DFT results

Within r2SCAN+U, ZrWO4 [I41/amd] is found to have an a-axis thermal pressure coefficient at room temperature of 6.4 MPa/K, a thermal pressure coefficient along the b axis at room temperature of 6.4 MPa/K and a thermal pressure slope ∂P_th/∂T along c at room temperature of 6.3 MPa/K.
Within DFT (r2SCAN), chalcopyrite copper gallium selenide [I-42d] is found to have an a-axis thermal pressure coefficient at room temperature of 2.0 MPa/K, a thermal pressure coefficient along the b axis at room temperature of 2.0 MPa/K and a thermal pressure slope ∂P_th/∂T along c at room temperature of 1.9 MPa/K.
CoRu3 [P-6m2] was studied in DFT (r2SCAN), where its a-axis thermal pressure coefficient at room temperature equals 7.0 MPa/K, its thermal pressure coefficient along the b axis at room temperature equals 7.0 MPa/K and its thermal pressure slope ∂P_th/∂T along c at room temperature equals 7.8 MPa/K.
V2P [Pnma] was studied in DFT (r2SCAN), where its a-axis thermal pressure coefficient at room temperature equals 6.2 MPa/K, its thermal pressure coefficient along the b axis at room temperature equals 5.0 MPa/K and its thermal pressure slope ∂P_th/∂T along c at room temperature equals 4.2 MPa/K.